Calculated properties

Formula & Symmetry & Method & Remark & Result \\
\hline
HgCu2SbS4 & Fmm2 & r2SCAN meta-GGA & - & conventional cell volume 704.0 Å³; number of formula units Z 4 \\
LuScTe & P4/nmm & optB88-vdW & - & conventional cell volume 145.2 Å³; number of formula units Z 2 \\
pyrite-type silicon diphosphide & - & DFT-LDA & - & unit cell volume 181.7 Å³; number of atoms in the cell 12 \\
Y3TaO7 & Cmmm & DFT (PBE) & - & cell volume 301.5 Å³; number of atoms in the cell 22 \\
La$_{2}$GeSb & #131 & r2SCAN+rVV10 & - & cell volume V 520.0 Å³; number of atoms in the cell 16; volume per atom 32.50 Å³ \\
Ga$_{2}$Al$_{2}$N$_{3}$P & #156 & PET-OMat-S (machine-learned potential) & - & unit-cell volume (8 atoms) 104.7 Å³; volume per atom 13.08 Å³ \\
CrCu$_{5}$ & #123 & DFT (PBEsol) & not the ground state; doubtful & volume of the unit cell (6 atoms) 67.77 Å³ \\
LaPdAl & #187 & DFT (PBEsol) & - & volume of the conventional unit cell 68.33 Å³; number of formula units Z 1; volume per atom 22.78 Å³ \\
Sc$_{2}$NiAl & #123 & r2SCAN meta-GGA & - & cell volume V 70.04 Å³; number of formula units Z 1 \\
ZrTi$_{3}$N$_{4}$ & #139 & r2SCAN+SOC & - & unit cell volume (16 atoms) 163.5 Å³ \\
Fe2Si & P-3m1 & CHGNet 0.3.0 (machine-learned potential) & - & cell volume V (Z = 2) 64.94 Å³ \\
Rb2ZrCl4Br2 & C2/m & PET-OMAD-S+D3(BJ) (machine-learned potential) & doubtful & unit cell volume (Z = 2) 503.1 Å³; volume per atom 27.95 Å³ \\
SO2 & Aea2 & r2SCAN+rVV10 & - & volume of the unit cell 198.1 Å³; number of atoms in the cell 12 \\
ScNbNi$_{2}$Sn$_{2}$ & #160 & r2SCAN meta-GGA & - & volume of the unit cell (hexagonal axes, Z = 3) 328.3 Å³; volume per atom 18.24 Å³ \\
Si$_{3}$C$_{2}$S$_{2}$ & #115 & r2SCAN+D4 & - & volume of the unit cell 101.6 Å³; number of atoms in the cell 7 \\
In$_{4}$Te$_{3}$S & #65 & PET-OMAD-S (machine-learned potential) & - & cell volume V 935.0 Å³; number of formula units Z 4; volume per atom 29.22 Å³ \\
SnSTe & #216 & DFT (PBEsol) & - & volume of the conventional unit cell (Z = 16) 1341 Å³ \\
Ni$_{2}$FeGeO$_{6}$ & #1 & r2SCAN+U & - & unit cell volume 96.20 Å³; number of formula units Z 1; volume per atom 9.620 Å³ \\
Sr$_{3}$As$_{2}$O$_{6}$ & #2 & r2SCAN meta-GGA & - & unit cell volume 538.9 Å³; number of formula units Z 3 \\
Ba$_{3}$Ti$_{3}$O$_{6}$(BO$_{3}$)$_{2}$ & #189 & HSE06 hybrid DFT & - & conventional cell volume 253.8 Å³; number of formula units Z 1 \\
BaPdAgGa & #160 & r2SCAN+SOC & - & unit cell volume (hexagonal axes, Z = 3) 300.7 Å³ \\
Pb$_{4}$SnTe$_{5}$ & #71 & DFT (PBEsol) & - & volume of the conventional unit cell 659.2 Å³; number of atoms in the cell 20; volume per atom 32.96 Å³ \\
CaZnSi3 & I4mm & DFT (PBEsol) & - & conventional cell volume (Z = 2) 180.0 Å³ \\
PbSnTa$_{2}$S$_{4}$ & #164 & DFT (PBE) & - & unit cell volume 174.6 Å³; number of atoms in the cell 8 \\